Boltzmann equation in PET-OMat, on a structure that the potential relaxed and DFT didn't gives MgMnAl₂O₆ (#146) (temperature: 300) an isotropic average of the lattice thermal conductivity κ_l at 300 K from MLP-based BTE calculations of 18.09 W/m·K, a BTE-calculated κ_latt in the direction of easiest heat flow at 300 K (ML interatomic potential) of 18.48 W/m·K, a lattice thermal conductivity along the least conductive direction at 300 K (BTE, machine-learned potential) of 17.30 W/m·K, a κ_L,max/κ_L,min at 300 K (MLIP, BTE) of 1.07, an average isotopically pure lattice thermal conductivity at 300 K (BTE, machine-learning potential) of 18.22 W/m·K and a MLIP-predicted mean relative line width of the phonon modes at 300 K from the Peierls-Boltzmann equation of 0.93 %.